Simulation summary

- ordered In0.5Ga0.5N [No. 122], antisite N on the Ga sublattice (N_Ga), in equilibrium with the competing phases the host would decompose into: r2SCAN with HSE06 band edges formation energy E_f of the defect with charge +2 for a Fermi level at the top of the valence band 4.30 eV
- Zn2TiSnO6 [No. 146], lattice parameters set to Zn2HfSnO6 values: DFT-HSE06 (remark: without LO-TO splitting) highest optical phonon frequency at Γ 659 cm⁻¹
- a-Zr0.3333O0.6667, interstitial Co (Co_i), mean value for the sites sampled: DFT-HSE06 (remark: this method missed its lab check; a learned potential made the glass) Et − EV, vertical transition +1 → +2 2.20 eV, EC − Et, vertical transition +1 → +2 3.01 eV, Et − EV, vertical transition 0 → +1 3.11 eV, EC − Et, vertical transition 0 → +1 2.05 eV
- BaCeAg2Br8 [No. 2]: r2SCAN+rVV10 hole effective mass mh* at 15° to the [111] axis 1.8 m₀, hole effective mass mh* at 15° to the [01−1] axis 2.7 m₀, hole effective mass mh* at 15° from [100] 12 m₀
- B19 WIr, evaluated at temperature T = 300 K: DFT-r2SCAN median heat-carrier speed in the most thermally conductive direction 1.5 km s⁻¹, median τph (heat carriers, highest-κ direction) 38 ps
- Ba2YCr3O8 [P4/mmm]: r2SCAN+U intensity reflection coefficient at 450 nm 18 %, intensity reflection coefficient at 550 nm 19 %, intensity reflection coefficient at 633 nm 16 %, intensity reflection coefficient at 650 nm 16 %
- AlTaO4 [No. 109]: DFT-r2SCAN (remark: signs depend on the cell's orientation) piezoelectric strain constant d15 -4.6 pC/N, piezoelectric strain constant d31 0.6 pC/N, piezoelectric strain constant d33 -2.5 pC/N
- Sr3Al2ZrO9 [No. 164]: DFT-r2SCAN E_f -3.1 eV per atom